Calculated properties

Within DFT (r2SCAN), RbSnBr3 (R-3c) is found to have a unit-cell volume (hexagonal axes) of 1137 Å³ and a number of formula units Z of 6.

rhombohedral Cu₃Te (R3̄m) was studied in rev-vdW-DF2, where its unit cell volume (hexagonal axes) equals 400.6 Å³ and its number of formula units Z equals 6.

Sc5AgSe8 (I-4) was studied in DFT (r2SCAN), where its cell volume V equals 662.4 Å³ and its number of formula units Z equals 2.

Within DFT (r2SCAN), monoclinic La₃Ni₄Ga₇ (C2/m) is found to have a cell volume (28 atoms) of 508.5 Å³.

Within r²SCAN+rVV10+SOC, PtCu2Al2 (Cm) is found to have a cell volume (10 atoms) of 131.7 Å³.

triclinic Sr₂Sc₂(B₂O₅)(BO₃)₂ (P1̄) was studied in DFT (r2SCAN), where its volume of the unit cell equals 220.6 Å³, its number of atoms in the cell equals 19 and its volume per atom equals 11.61 Å³.

HfTaMo2 (Fm-3m) was studied in DFT (PBEsol), where its unit-cell volume (Z = 4) equals 270.6 Å³.

CsHg (Pm-3m) was studied in DFT (PBEsol), where its unit-cell volume (2 atoms) equals 85.87 Å³.

monoclinic SnNbSe₄ (C2/m) was studied in r²SCAN+rVV10, where its conventional cell volume equals 550.8 Å³ and its number of formula units Z equals 4.

Fe2SiO4 (Pnma) was studied in PBE+U, where its cell volume equals 321.2 Å³, its number of formula units Z equals 4 and its volume per atom equals 11.47 Å³.

Within DFT (r2SCAN), monoclinic LuCuW₂O₈ (P2/c) is found to have a volume of the conventional unit cell (Z = 2) of 286.6 Å³.

Within MACE-MPA-0 (machine-learned potential), tetragonal Ca₃Ga₂O₆ (I4/mmm) is found to have a unit cell volume of 281.2 Å³, a number of atoms in the cell of 22 and a volume per atom of 12.78 Å³.

Within DFT (r2SCAN), Li5Fe3Zr2Ti2O15 (C2/c) is found to have a cell volume (Z = 4) of 1130 Å³ and a volume per atom of 10.46 Å³.

Within GFN1-xTB (tight binding), tetragonal Ga₄AlAs₅ (I4̄m2) is found to have a conventional cell volume of 471.0 Å³ and a number of formula units Z of 2.

monoclinic In₂AuSb₃ (Cc) was studied in PET-OMat-S (machine-learned potential), where its unit cell volume (Z = 4) equals 822.2 Å³.

Within SCAN, tetragonal BaAl₄ (I4/mmm) is found to have a unit cell volume (Z = 2) of 234.3 Å³ and a volume per atom of 23.43 Å³.